{"formula": "α-hafnium nitride iodide", "xc": "r2SCAN", "electronic part of the relative permittivity at the r²SCAN level": 5.69}